Computed values

F-43m ZnTe(100) on P-3m1 BaMg2P2(10-11)
functional: r2SCAN+rVV10 with HSE06 band edges
valence offset (film less substrate): 0.292 eV
conduction offset (film less substrate): 0.569 eV

Na$_{2}$AlOsO$_{6}$ (Fm$\bar{3}$m)
functional: HSE06
sizes of the largest moments within atomic spheres (Os): 0.41 μB